First-principles data

With r2SCAN, we obtain for LaYIn (I4mm) an E_hull of 86 meV/atom, a cohesion energy of 3.90 eV atom⁻¹, a DOS at the Fermi level of 0.58 per eV per atom, an unenhanced Sommerfeld coefficient γ of 4.11 mJ/(mol K²) and a density of 5.98 g/cc.
Calculations on Mn2Zn (Cmcm) with r2SCAN yield an E_hull of 18 meV/atom, a cohesion energy of 2.72 eV atom⁻¹, a DOS at the Fermi level of 0.56 per eV per atom, an unenhanced Sommerfeld coefficient γ of 3.93 mJ/(mol K²) and a density of 6.79 g/cc.
With r2SCAN, we obtain for CaPd2Sb (Pnma) an E_hull of 0.0 meV/atom, a cohesion energy of 4.04 eV atom⁻¹, a DOS at the Fermi level of 0.30 per eV per atom, an unenhanced Sommerfeld coefficient γ of 2.84 mJ/(mol K²), a density of 7.39 g/cc and an energy of formation including the spin-orbit interaction of -0.829 eV atom⁻¹.
With r2SCAN, we obtain for ScMn2Ni9 (P4/mmm) an E_hull of 30 meV/atom, a cohesion energy of 4.60 eV atom⁻¹, a DOS at the Fermi level of 0.56 per eV per atom, an unenhanced Sommerfeld coefficient γ of 16.0 mJ/(mol K²) and a density of 8.16 g/cc.
With r2SCAN+rVV10, we obtain for EuTc2O8 (P-3m1) an E_hull of 6 meV/atom, a cohesion energy of 5.46 eV atom⁻¹, a DOS at the Fermi level of 0.21 per eV per atom, an unenhanced Sommerfeld coefficient γ of 5.4 mJ/(mol K²) and a density of 4.59 g/cc.
With r2SCAN, we obtain for Sc2NiPt2Zn (Ibam) an E_hull of 77 meV/atom, a cohesion energy of 5.14 eV atom⁻¹, a DOS at the Fermi level of 0.37 per eV per atom, an unenhanced Sommerfeld coefficient γ of 5.16 mJ/(mol K²), a density of 10.03 g/cc and an energy of formation including the spin-orbit interaction of -0.873 eV atom⁻¹.
Calculations on Zr4SnC3 (P6_3/mmc) with r2SCAN yield an E_hull of 0.0 meV/atom, a cohesion energy of 7.07 eV atom⁻¹, a DOS at the Fermi level of 0.29 per eV per atom, an unenhanced Sommerfeld coefficient γ of 5.44 mJ/(mol K²), a density of 6.92 g/cc and an energy of formation including the spin-orbit interaction of -0.966 eV atom⁻¹.
With r2SCAN, we obtain for Ti6Rh5Ge (Immm) an E_hull of 90 meV/atom, a cohesion energy of 5.66 eV atom⁻¹, a DOS at the Fermi level of 0.74 per eV per atom, an unenhanced Sommerfeld coefficient γ of 21.0 mJ/(mol K²) and a density of 8.17 g/cc.
Calculations on CoNi2 (C2/m) with r2SCAN yield an E_hull of 24 meV/atom, a cohesion energy of 4.67 eV atom⁻¹, a DOS at the Fermi level of 0.97 per eV per atom, an unenhanced Sommerfeld coefficient γ of 6.84 mJ/(mol K²) and a density of 9.24 g/cc.
Calculations on K2HfZr2S6 (C2/m) with r2SCAN yield an E_hull of 0.0 meV/atom, a cohesion energy of 5.20 eV atom⁻¹, a DOS at the Fermi level of 0.37 per eV per atom, an unenhanced Sommerfeld coefficient γ of 9.6 mJ/(mol K²), a density of 3.94 g/cc and an energy of formation including the spin-orbit interaction of -1.820 eV atom⁻¹.
Calculations on U5Ge4 (P63/mcm) with r2SCAN yield an E_hull of 0.0 meV/atom, a cohesion energy of 5.14 eV atom⁻¹, a DOS at the Fermi level of 0.85 per eV per atom, an unenhanced Sommerfeld coefficient γ of 18.00 mJ/(mol K²), a density of 11.81 g/cc and an energy of formation including the spin-orbit interaction of -0.386 eV atom⁻¹.
With r2SCAN+rVV10, we obtain for HgIn6Te4 (P-1) an E_hull of 98 meV/atom, a cohesion energy of 2.65 eV atom⁻¹, a DOS at the Fermi level of 0.31 per eV per atom, an unenhanced Sommerfeld coefficient γ of 7.9 mJ/(mol K²), a density of 6.95 g/cc and an energy of formation including the spin-orbit interaction of -0.223 eV atom⁻¹.
With r2SCAN, we obtain for YAgAuSi2 (I-4m2) an E_hull of 31 meV/atom, a cohesion energy of 4.47 eV atom⁻¹, a DOS at the Fermi level of 0.20 per eV per atom, an unenhanced Sommerfeld coefficient γ of 2.30 mJ/(mol K²), a density of 8.17 g/cc and an energy of formation including the spin-orbit interaction of -0.537 eV atom⁻¹.
With r2SCAN, we obtain for Zr6IrN (P-1) an E_hull of 74 meV/atom, a cohesion energy of 6.49 eV atom⁻¹, a DOS at the Fermi level of 0.53 per eV per atom, an unenhanced Sommerfeld coefficient γ of 10.08 mJ/(mol K²), a density of 8.08 g/cc and an energy of formation including the spin-orbit interaction of -0.732 eV atom⁻¹.
With r2SCAN, we obtain for Mn7Al12 (P-1) an E_hull of 57 meV/atom, a cohesion energy of 3.68 eV atom⁻¹, a DOS at the Fermi level of 0.47 per eV per atom, an unenhanced Sommerfeld coefficient γ of 20.9 mJ/(mol K²) and a density of 4.26 g/cc.
With r2SCAN, we obtain for Fe3Sn2 (Pnma) an E_hull of 89 meV/atom, a cohesion energy of 4.01 eV atom⁻¹, a DOS at the Fermi level of 0.45 per eV per atom, an unenhanced Sommerfeld coefficient γ of 5.25 mJ/(mol K²), a density of 8.32 g/cc and an energy of formation including the spin-orbit interaction of 0.090 eV atom⁻¹.